DFT results

r2SCAN predicts that Ca<sub>7</sub>N<sub>2</sub>Sb<sub>3</sub> (I4/mmm) has a cell volume of 594.0 Å³ and a number of atoms in the cell of 24. PBEsol predicts that HgLa<sub>2</sub>Rh<sub>3</sub> (R-3m) has a unit cell volume (hexagonal axes) of 350.8 Å³ and a number of atoms in the cell of 18. r2SCAN predicts that As<sub>2</sub>Sc<sub>3</sub> (Pnma) has a unit cell volume of 411.4 Å³ and a number of formula units Z of 4. MACE-MPA-0 (machine-learned potential) gives Ni<sub>7</sub>Ta<sub>6</sub> (R-3m) a conventional cell volume (hexagonal axes, Z = 3) of 543.9 Å³. r2SCAN predicts that ZrO2 (Pbca) has a cell volume V (24 atoms) of 320.4 Å³ and a volume per atom of 13.35 Å³. PBE predicts that HfTi (R-3m) has a unit cell volume (hexagonal axes) of 120.3 Å³ and a number of formula units Z of 3. PBEsol gives La2Ni3PtSi4 (P-4m2) a unit cell volume (Z = 1) of 161.4 Å³. SCAN predicts that AgCd<sub>2</sub>InS<sub>4</sub> (Cm) has a cell volume V (Z = 2) of 396.6 Å³. PBEsol gives AlGa<sub>2</sub>Mn<sub>6</sub> (C2/m) (remark: doubtful) a unit-cell volume (18 atoms) of 208.0 Å³ and a volume per atom of 11.56 Å³. r²SCAN+rVV10 gives MoTe<sub>2</sub> (P6<sub>3</sub>mc) a cell volume V (Z = 2) of 152.7 Å³. PBEsol gives EuCuBi (P63/mmc) a volume of the conventional unit cell of 147.0 Å³ and a number of formula units Z of 2. r2SCAN predicts that NiPtRu<sub>2</sub> (Pmm2) has a cell volume V (Z = 1) of 53.07 Å³. PET-OMat-S (machine-learned potential) predicts that HgSe<sub>2</sub>Te<sub>2</sub>Zn<sub>3</sub> (Pmm2) has a unit-cell volume of 226.0 Å³ and a number of formula units Z of 1. r2SCAN gives CLiSc<sub>2</sub> (P-3m1) a unit cell volume of 78.00 Å³ and a number of atoms in the cell of 4. HSE06 predicts that Cr<sub>2</sub>O<sub>8</sub>Sr<sub>3</sub> (R-3m) has a volume of the unit cell (hexagonal axes) of 542.1 Å³ and a number of atoms in the cell of 39. r2SCAN gives Bi<sub>3</sub>LiNa<sub>2</sub>S<sub>6</sub> (C2/m) a unit-cell volume (24 atoms) of 555.7 Å³. r²SCAN+rVV10 predicts that PbSb (P6/mmm) has a cell volume V (Z = 1) of 60.04 Å³. PBEsol predicts that NbO<sub>6</sub>PbSr<sub>2</sub> (P4/mmm) has a cell volume of 146.3 Å³ and a number of formula units Z of 1. r²SCAN+U gives GdK<sub>2</sub>O<sub>8</sub>RbV<sub>2</sub> (P-3m1) a unit cell volume of 237.0 Å³ and a number of atoms in the cell of 14. r2SCAN gives MnCr2Co3 (C2/m) a unit cell volume (12 atoms) of 124.9 Å³. MACE-MPA-0 (machine-learned potential) predicts that HfAu3 (I4/mmm) has a unit cell volume (Z = 2) of 146.4 Å³. r²SCAN+D3(BJ)-ATM predicts that Cl<sub>6</sub>LaRb<sub>3</sub> (R-3) has a volume of the conventional unit cell (hexagonal axes, Z = 3) of 1120 Å³. r²SCAN+U+rVV10 predicts that CsFeO<sub>2</sub> (Pnma) has a unit cell volume of 296.8 Å³ and a number of formula units Z of 4. r2SCAN predicts that HfLa<sub>2</sub>N<sub>2</sub>S<sub>2</sub> (I4/mmm) has a cell volume of 265.6 Å³ and a number of formula units Z of 2.